AlAuNb in I4mm, no. 107
functional: r2SCAN
mean Bader basin volume V_Bader of Nb: 17.1 Å^3
mean Bader basin volume V_Bader of Au: 22.6 Å^3
mean Bader basin volume V_Bader of Al: 10.0 Å^3

CaCoSi3 in Cmmm
functional: r2SCAN
C_abs/V of a small sphere in water (400–700 nm): 15 μm²/μm³
C_abs/V of a small sphere in water (700–1350 nm): 9.3 μm²/μm³

SnMnCdCl6 in P-31c, no. 163
functional: r²SCAN+U+rVV10 shifted to the HSE06 gap
direct-transition absorption onset at α = 1 × 10⁴ cm⁻¹: 3.87 eV
computed absorption onset relative to the band gap: 0.06 eV
direct-transition absorption onset at α = 10 × 10⁴ cm⁻¹: 4.07 eV
direct absorption coefficient at 589 nm: 0.00 per μm
ideal solar cell efficiency for a 0.5 μm thick absorber with direct absorption only: 0.1 %

Tb16B4Br23 in C2/m, no. 12, (11-1)-oriented surface, Br termination above Tb, 2 Br (out of 3 Br) and Tb
functional: r²SCAN+rVV10
electron work function: 3.22 eV

NpNiCsSe3 in P21/m, no. 11
functional: r²SCAN+rVV10
volume: 30.5 Å^3/atom

ordered Mg0.25Zn0.75S0.5Se0.5 in R3m, no. 160, under uniaxial strain of +1% in the [0001] direction
functional: r2SCAN
static relative permittivity: 8.5

Bi10O24Se3 in C2, no. 5, substitutional Mg on the Bi site, crystallographic site 4c, frac. coords. [0.24, 0.5, 0.82]
functional: HSE06
remark: further charges may be stable
transition level (2+/-) above Ev: 1.24 eV
transition level (2+/-) below Ec: 2.67 eV

PtTiGe in P42/mmc, no. 131
functional: PET-OMat-S (machine-learned potential)
total energy with respect to the F-43m-ordered phase: 269.6 meV per atom